Within r²SCAN, Al<sub>16</sub>Cu<sub>23</sub>Mo<sub>61</sub> metallic glass (remark: a learned potential made the glass; some cells are partly ordered; not converged) is found to have a thermopower at 300 K of 3.4 μV/K. Within r²SCAN, Al<sub>15</sub>Ti<sub>17</sub>W<sub>68</sub> metallic glass (remark: a learned potential made the glass; some cells are partly ordered; not converged) is found to have a thermopower at 300 K of 0.2 μV/K.